Compound	Symmetry	Method	Result
Ag3Rb3As2	R-3m, #166	PET-OMat-S (machine-learned potential)	unit cell volume (hexagonal axes, Z = 3) 762.4 Å³; volume per atom 31.77 Å³
BaGeC	Immm, #71	r2SCAN+rVV10	unit cell volume 1169 Å³; number of atoms in the cell 48